LaPt5Si2 (space group Immm) by r2SCAN meta-GGA → energy above the hull (EAH) 67 meV per atom, cohesive energy 6.19 eV per atom, D(E_F) 0.38 per eV per atom, unrenormalized Sommerfeld coefficient γ_0 7.28 mJ/(mol K²), mass per unit volume 14.25 g/cm^3, formation energy E_f calculated with spin–orbit coupling (SOC) -0.953 eV per atom
Zr6RuAl2 intermetallic (space group P-62m) by r2SCAN meta-GGA → energy above the hull (EAH) 35 meV per atom, cohesive energy 5.69 eV per atom, D(E_F) 1.05 per eV per atom, unrenormalized Sommerfeld coefficient γ_0 22.32 mJ/(mol K²), mass per unit volume 6.28 g/cm^3